Calculated properties

LaMgZn<sub>2</sub> in No. 225
functional: DFT (r2SCAN)
unit cell volume (16 atoms): 352.3 Å³

O<sub>8</sub>SSb<sub>2</sub> in No. 13
functional: hybrid DFT (HSE06)
cell volume: 298.5 Å³
number of atoms in the cell: 22

Fe2Pt3Co3 in P4mm
functional: DFT (PBEsol)
volume of the conventional unit cell: 100.3 Å³
number of atoms in the cell: 8

LaPt<sub>2</sub>Zn<sub>2</sub> in No. 69
functional: DFT (r2SCAN)
unit-cell volume (Z = 4): 388.6 Å³

B<sub>12</sub>H<sub>10</sub>Mg in No. 74
functional: DFT (r2SCAN)
unit-cell volume (Z = 4): 1156 Å³

TiTaAl in P63/mmc
functional: DFT (r2SCAN)
volume of the conventional unit cell (6 atoms): 99.32 Å³
volume per atom: 16.55 Å³

F<sub>6</sub>NaRu in No. 148
functional: DFT (r2SCAN)
remark: doubtful
unit cell volume (hexagonal axes): 349.3 Å³
number of atoms in the cell: 24
volume per atom: 14.55 Å³

Bi<sub>3</sub>BrO<sub>4</sub> in No. 123
functional: vdW-DF3-opt2
unit cell volume: 145.1 Å³
number of atoms in the cell: 8

AuInTe<sub>2</sub> in No. 115
functional: DFT (r2SCAN)
cell volume V (Z = 1): 133.5 Å³

H<sub>2</sub>HfTe in No. 160
functional: DFT (r2SCAN)
volume of the unit cell (hexagonal axes, 12 atoms): 166.0 Å³
volume per atom: 13.83 Å³

Au<sub>2</sub>ScSn in No. 123
functional: DFT (LDA)
volume of the conventional unit cell (Z = 1): 73.79 Å³

AsBiMnO<sub>5</sub> in No. 2
functional: r²SCAN+U
unit cell volume: 222.6 Å³
number of formula units Z: 2
volume per atom: 13.91 Å³

HgNiSn<sub>2</sub>Y in No. 119
functional: DFT (PBEsol)
volume of the conventional unit cell (10 atoms): 218.1 Å³

S<sub>2</sub>Yb in No. 70
functional: r²SCAN+D4
volume of the unit cell: 499.7 Å³
number of atoms in the cell: 24
volume per atom: 20.82 Å³

FeIr<sub>2</sub> in No. 164
functional: DFT (r2SCAN)
volume of the unit cell (3 atoms): 40.89 Å³

AgIr2S4 in Fd-3m
functional: DFT (r2SCAN)
unit cell volume: 1038 Å³
number of formula units Z: 8

HfMo<sub>3</sub>N<sub>6</sub>Nb<sub>2</sub> in No. 149
functional: r²SCAN-L
unit cell volume: 127.7 Å³
number of formula units Z: 1

GaPdY in No. 62
functional: DFT (PBEsol)
unit cell volume: 228.7 Å³
number of formula units Z: 4
volume per atom: 19.06 Å³

GaO<sub>3</sub>Y in No. 161
functional: SevenNet-0 (machine-learned potential)
unit cell volume (hexagonal axes, 30 atoms): 351.8 Å³
volume per atom: 11.73 Å³

MgRh<sub>2</sub>Y<sub>2</sub> in No. 71
functional: MACE-MPA-0 (machine-learned potential)
unit cell volume (10 atoms): 212.7 Å³
volume per atom: 21.27 Å³

LiCa2Ni2 in R-3m
functional: DFT (r2SCAN)
conventional cell volume (hexagonal axes, Z = 3): 377.7 Å³

bcc iron in No. 229
functional: DFT (r2SCAN)
unit cell volume (2 atoms): 23.45 Å³

Ti4S7Se in R3m
functional: DFT (PBEsol)
volume of the conventional unit cell (hexagonal axes): 678.7 Å³
number of atoms in the cell: 36

As<sub>4</sub>MnRh<sub>3</sub> in No. 6
functional: AM05
unit cell volume: 120.0 Å³
number of atoms in the cell: 8

As<sub>4</sub>Mg in No. 14
functional: r²SCANh
unit-cell volume: 233.1 Å³
number of formula units Z: 2

Ag<sub>2</sub>F<sub>30</sub>Hg<sub>4</sub>Ni<sub>3</sub> in No. 148
functional: r²SCAN+rVV10
cell volume (hexagonal axes, 117 atoms): 1480 Å³

F<sub>6</sub>Hg<sub>2</sub>TlU in No. 225
functional: r²SCAN+U
cell volume V: 949.6 Å³
number of formula units Z: 4

Au<sub>2</sub>Lu in No. 139
functional: DFT (r2SCAN)
conventional cell volume (Z = 2): 119.1 Å³
volume per atom: 19.85 Å³

Heusler BiPd<sub>2</sub>Y
functional: DFT (r2SCAN)
unit cell volume: 327.5 Å³
number of formula units Z: 4

Bi2O2Te in I4/mmm
functional: MACE-MPA-0 (machine-learned potential)
volume of the conventional unit cell (10 atoms): 205.7 Å³

ullmannite-type IrSbSe in No. 198
functional: DFT (PBEsol)
cell volume V (Z = 4): 236.7 Å³

GaSSe in No. 2
functional: DFT (LDA)
conventional cell volume: 130.5 Å³
number of atoms in the cell: 6